Simulation summary

Crystal	Symmetry	Theory	Remark	Result
rock salt barium monoselenide	Fm$\bar{3}$m, No. 225	DFT-PBEsol	-	unit-cell volume (Z = 4) 283.0 Å³
As$_{4}$Se$_{5}$	P2$_{1}$/m, No. 11	PET-OMat-S+D3(BJ) (machine-learned potential)	-	unit-cell volume 484.6 Å³; number of formula units Z 2; volume per atom 26.92 Å³
YRhZn$_{2}$Cd$_{2}$	Imm2, No. 44	DFT (LDA)	-	cell volume (12 atoms) 201.3 Å³
KAsSe$_{2}$	Cc, No. 9	DFT-PBEsol	-	conventional cell volume (Z = 8) 981.1 Å³
PdPtBr$_{6}$	R$\bar{3}$, No. 148	DFT (r2SCAN)	-	cell volume V (hexagonal axes, Z = 3) 615.7 Å³
VZnGa	P6$_{3}$/mmc, No. 194	r2SCAN+D3(BJ)	-	volume of the unit cell (Z = 2) 83.64 Å³
Rb3VO3S	P21/m	DFT (r2SCAN)	-	unit cell volume 366.7 Å³; number of atoms in the cell 16
HfTi$_{7}$Si$_{8}$	Pm, No. 6	PET-OMat-S (machine-learned potential)	-	cell volume 244.1 Å³; number of formula units Z 1
Rh3Co4Ni	Pmm2	DFT (r2SCAN)	-	unit-cell volume (8 atoms) 97.15 Å³
PbSnSb$_{2}$Te$_{2}$	P3m1, No. 156	r2SCAN+rVV10	-	volume of the conventional unit cell (Z = 1) 195.3 Å³
zinc blende ZnSe	-	PET-OMat-S (machine-learned potential)	-	unit-cell volume (Z = 4) 189.1 Å³
Pt$_{4}$Pd	C2/m, No. 12	SevenNet-l3i5 (machine-learned potential)	-	unit cell volume 156.5 Å³; number of formula units Z 2
Bi$_{2}$InSbSe$_{6}$	Cm, No. 8	PET-OMat-S+D3(BJ) (machine-learned potential)	-	volume of the unit cell 542.1 Å³; number of formula units Z 2
CdZn$_{3}$O$_{4}$	Pm, No. 6	DFT (r2SCAN)	-	unit-cell volume 206.6 Å³; number of formula units Z 2; volume per atom 12.91 Å³
ScBi$_{4}$Mn$_{3}$O$_{12}$	C2, No. 5	PBE+U	-	volume of the unit cell (40 atoms) 527.6 Å³
Ni3Rh2	R-3m	DFT (r2SCAN)	-	unit cell volume (hexagonal axes) 182.2 Å³; number of formula units Z 3
Li4Ba2SrCaBi4	C2/m	DFT-PBEsol	-	volume of the unit cell 702.0 Å³; number of formula units Z 2
Heusler Co$_{2}$MnSi	-	BEEF-vdW	-	unit cell volume (Z = 4) 179.8 Å³
TaMn	Pm-3m	MACE-MPA-0 (machine-learned potential)	-	cell volume 28.68 Å³; number of atoms in the cell 2
Zr$_{3}$MnO	Pm$\bar{3}$m, No. 221	PBEsol+U	doubtful	unit cell volume 87.04 Å³; number of formula units Z 1
Ca$_{3}$Fe$_{2}$Si$_{3}$O$_{12}$	Ia$\bar{3}$d, No. 230	DFT (r2SCAN)	-	unit cell volume 1752 Å³; number of formula units Z 8; volume per atom 10.95 Å³
Tl$_{5}$At$_{2}$Br$_{3}$	C2/m, No. 12	r2SCAN+rVV10	-	unit-cell volume (20 atoms) 783.0 Å³
C14 HfOs$_{2}$	-	DFT (r2SCAN)	-	cell volume V 198.1 Å³; number of formula units Z 4
Sr$_{2}$Sb$_{2}$O$_{2}$S$_{3}$	C2/m, No. 12	DFT (r2SCAN)	-	unit-cell volume (18 atoms) 396.2 Å³; volume per atom 22.01 Å³
NdYSnS	I4$_{1}$md, No. 109	r2SCAN+rVV10	-	unit cell volume (16 atoms) 432.6 Å³
tetragonal UFe2Si2	I4/mmm	DFT (r2SCAN)	-	cell volume 156.2 Å³; number of formula units Z 2
ZnIn2SnP4	I-42m	hybrid DFT (HSE06)	-	unit cell volume (16 atoms) 387.5 Å³
Hf4CrC2Te	P-6m2	DFT-PBEsol	-	conventional cell volume (8 atoms) 130.2 Å³
Mg2Cd2ZnTe5	Cm	MACE-MPA-0 (machine-learned potential)	-	cell volume 688.3 Å³; number of formula units Z 2
Ni8Pt3Zn	P4/mmm	DFT-PBEsol	-	unit cell volume 142.0 Å³; number of formula units Z 1
RbCdYF$_{6}$	P312, No. 149	hybrid DFT (HSE06)	-	unit-cell volume (9 atoms) 184.6 Å³
WMoRh$_{2}$	I4/mmm, No. 139	DFT (r2SCAN)	-	unit cell volume 116.4 Å³; number of formula units Z 2